Calculated properties

formula & space group & functional & remark & result \\
\hline
ScZr$_2$Po$_4$Te$_2$ & P2/m, #10 & r²SCAN+rVV10 & - & unit cell volume 579.2 Å³; number of formula units Z 2 \\
CaYCu$_4$ & F-43m, #216 & r²SCAN & - & cell volume 405.4 Å³; number of formula units Z 4; volume per atom 16.89 Å³ \\
Cs2In3I2Br3 & C2/m & SevenNet-0 (machine-learned potential) & doubtful: it relaxed to a cell whose proportions differ from the given one's by over 8% & cell volume V (20 atoms) 924.7 Å³; volume per atom 46.24 Å³ \\
Al$_2$PAs & P3m1, #156 & LDA & - & unit-cell volume 84.55 Å³; number of formula units Z 1; volume per atom 21.14 Å³ \\
Ca$_2$C & Fm-3m, #225 & r²SCAN & - & cell volume (12 atoms) 245.0 Å³ \\
C1b MnPtSb & - & PBE & - & unit cell volume 241.7 Å³; number of formula units Z 4; volume per atom 20.14 Å³ \\
CsNaCa$_2$Lu$_6$O$_{12}$ & C2/m, #12 & r²SCAN & - & unit cell volume 741.8 Å³; number of atoms in the cell 44; volume per atom 16.86 Å³ \\
Ca4Co & Pm-3m & LAK & - & conventional cell volume (Z = 1) 175.7 Å³ \\